DFT (PBEsol) gives cadmium mercury zinc sulfide (CdHgZnS3) [P3m1, #156] a conventional cell volume (Z = 1) of 138.6 Å³ and a volume per atom of 23.10 Å³. DFT (PBEsol) gives sodium bismuth selenide (NaBiSe2) [R3m, #160] a conventional cell volume (hexagonal axes) of 321.8 Å³, a number of atoms in the cell of 12 and a volume per atom of 26.82 Å³.